DFT results

| crystal | symmetry | theory | unit cell volume [Å³] | number of formula units Z | volume per atom [Å³] |
|---|---|---|---|---|---|
| PbHOBr | P63mc | PBEsol | 156.9 | 2 | 19.61 |